Calculated properties

O6Sr2YZr (P2_1/c, No. 14) | DFT (r2SCAN) | shear modulus G 58.7 GPa | elastic modulus (E) 153 GPa | Poisson ratio 0.30 | mass density 5.06 g/cc | bulk modulus 127 GPa | A^U 0.08
rhodium diantimonide (P2_1/c, No. 14), As(Sb), 4e site, x = 0.16, y = 0.14, z = 0.83, in the growth limit that most favours the defect | r²SCAN with HSE06 band edges | ΔHf (EF = E_VBM + Eg/2) 0.21 eV
orthorhombic V2B3(010) deposited on cubic NaH(100) | r²SCAN+rVV10 (remark: this method failed a lab check: work of separation) | work of separation 1.27 J/m²
C34H22S4 (C2/m, No. 12), at a pressure of 0.5 GPa | HSE06+D3(BJ) | average electron effective mass 1.71 m₀
Al6Lu17O36W (P1, No. 1) | DFT (r2SCAN) | mass density 8.78 g/cc | decomposition energy ΔEd (compound minus competing phases) 81 meV per atom | crystal binding energy relative to isolated atoms 7.01 eV per atom
FeMn5V6 (Immm, No. 71) | DFT (r2SCAN) | V 3d partial density of states at the Fermi level per eV per V atom 0.69 | Mn 3d partial density of states at the Fermi level per eV per Mn atom 0.31 | Fe 3d partial density of states at the Fermi level per eV per Fe atom 0.23
ML arsenene in contact with Hf(0001) | r²SCAN+rVV10 (remark: the sheet didn't stay whole) | work of adhesion W_adh for rigid separation 3.409 J/m² | interfacial separation d_int 2.25 Å | contact work function 4.615 eV | ΔE_vac on adding the sheet -0.063 eV
AuPt2Rh (R-3m, No. 166) | DFT (r2SCAN) | EFG asymmetry (Rh) 0.00
GeSeSnTe (R3m, No. 160), (0001) plane strained biaxially by +3% | WC | theoretical energy band gap 0.47 eV
In4MnSr (Cmcm, No. 63) | DFT (r2SCAN) | shortest Mn–In bond length 2.75 Å | In–In nearest-neighbor distance 2.95 Å | shortest Sr–In bond length 3.35 Å
Cl2I2In2Pb (C2/m, No. 12) | r²SCAN+rVV10 | electron effective mass along the b axis 0.34 m₀ | effective electron mass at 3° to the [10−1] direction 0.80 m₀ | me* at 24° from the ab-plane normal 1.5 m₀
CSbTi2 (P6_3/mmc, No. 194) | DFT (r2SCAN) | lowest Γ-point phonon frequency excluding acoustic modes (imaginary reported as negative) 80.37 cm-1